Computed values

| Crystal | Space group | Method | Result |
|---|---|---|---|
| hexagonal gallium nitride | - | AM05 | volume of the conventional unit cell (Z = 2) 45.38 Å³; volume per atom 11.34 Å³ |
| hexagonal Li1 Mg7 | P-6m2 | DFT-PBEsol | unit cell volume 176.2 Å³; number of atoms in the cell 8; volume per atom 22.02 Å³ |
| NaNCO | R3m | DFT-PBEsol | cell volume V (hexagonal axes) 170.7 Å³; number of atoms in the cell 12 |
| hexagonal Ga2 N1 | P6₃mc | DFT-HSE06 | conventional cell volume 74.55 Å³; number of atoms in the cell 6 |
| rhombohedral Br6 Cu2 Mo1 | R-3 | rVV10 | conventional cell volume (hexagonal axes) 705.2 Å³; number of atoms in the cell 27 |
| tetragonal B1 Be22 Cu1 Se24 | P-42m | DFT-HSE06 | unit cell volume 818.4 Å³; number of formula units Z 1 |
| orthorhombic Pd1 Ru1 Y1 | Imma | DFT-PBEsol | conventional cell volume (Z = 4) 211.7 Å³ |
| Al3InN2PAs | Cm | PET-OMat-S (machine-learned potential) | cell volume (16 atoms) 268.7 Å³ |
| rhombohedral La2 O6 Pt1 Zn1 | R-3 | DFT-HSE06 | volume of the conventional unit cell (hexagonal axes, 30 atoms) 375.1 Å³; volume per atom 12.50 Å³ |
| cubic Ga1 Mn1 Rh2 | Fm-3m | OFR2 | conventional cell volume (16 atoms) 213.8 Å³; volume per atom 13.36 Å³ |
| hexagonal Cd1 Cs1 P1 | P6₃/mmc | DFT-PBEsol | volume of the unit cell (Z = 2) 189.2 Å³ |
| monoclinic C₂H₁₀N₂OTe₃W | P2₁/c | r2SCAN+D3(BJ) | unit cell volume 1078 Å³; number of atoms in the cell 76 |
| double perovskite Sr₂CaUO₆ | - | DFT-r2SCAN | cell volume V 305.0 Å³; number of atoms in the cell 20 |
| triclinic Co3 Pt3 Ru3 Ta1 V2 | P-1 | r2SCAN+rVV10 | cell volume V 157.3 Å³; number of atoms in the cell 12; volume per atom 13.11 Å³ |
| hexagonal Co1 Ni5 | P-62m | CHGNet 0.3.0 (machine-learned potential) | conventional cell volume 64.69 Å³; number of formula units Z 1 |
| triclinic F6 Ti1 W1 | P-1 | r2SCAN+U | conventional cell volume (8 atoms) 110.9 Å³; volume per atom 13.86 Å³ |